{"formula": "Ni3Cu3Zn2B", "sg": "P-62m, hexagonal", "xc": "r2SCAN meta-GGA", "average partial charge on nickel by Bader partitioning [e]": -0.05, "average partial charge on copper by Bader partitioning [e]": 0.01, "average partial charge on zinc by Bader partitioning [e]": 0.16, "average partial charge on boron by Bader partitioning [e]": -0.20}
{"formula": "CoTeBr", "sg": "P3m1, trigonal", "case": "on the lattice of RhTeBr", "xc": "DFT-LDA", "bulk modulus B0 [GPa]": 20}
{"formula": "NaBaP3O9", "sg": "P212121", "case": "interstitial H", "xc": "r2SCAN with HSE06 band edges", "trap level Et − Ev (-/+) [eV]": 3.97, "trap depth Ec − Et (-/+) [eV]": 3.48}
{"formula": "Sc2GaAl3P6", "sg": "P31m, trigonal", "xc": "r2SCAN meta-GGA", "relative permittivity εr (electronic contribution, averaged over directions)": 8.129, "n_avg (long-wavelength limit, mean over directions)": 2.851}